Calculated properties

Within r2SCAN, ScTiN2 (space group R-3m, rhombohedral) is found to have an interband ε2 (3 eV) of 3.4 and an interband ε2 (5 eV) of 6.8. Y3In (space group Immm, orthorhombic) was studied in r2SCAN, where its interband ε2 (3 eV) equals 11 and its interband ε2 (5 eV) equals 6.8. Within r2SCAN, ScZrNS (space group R3m) is found to have an interband ε2 (0.5 eV) of 49, an interband ε2 (0.75 eV) of 42, an interband ε2 (1 eV) of 28, an interband ε2 (1.25 eV) of 22, an interband ε2 (1.5 eV) of 18 and an interband ε2 (2 eV) of 14. Pt2AuZn6 (space group C2/m, monoclinic) was studied in r2SCAN, where its interband ε2 (3 eV) equals 9.9 and its interband ε2 (5 eV) equals 7.0. Hf2CuGa2 (space group C2/m) was studied in r2SCAN, where its interband ε2 (3 eV) equals 11 and its interband ε2 (5 eV) equals 11. Within r2SCAN, Y3Ga (space group Immm, orthorhombic) is found to have an interband ε2 (3 eV) of 13 and an interband ε2 (5 eV) of 6.6. BaPt2O4 (space group I4_1/a, tetragonal) was studied in r2SCAN, where its interband ε2 (0.5 eV) equals 65, its interband ε2 (0.75 eV) equals 19, its interband ε2 (1 eV) equals 9.0, its interband ε2 (1.25 eV) equals 4.0, its interband ε2 (1.5 eV) equals 1.7 and its interband ε2 (2 eV) equals 0.62. Y5In (space group P4/mmm, tetragonal) was studied in r2SCAN, where its interband ε2 (3 eV) equals 12 and its interband ε2 (5 eV) equals 4.4.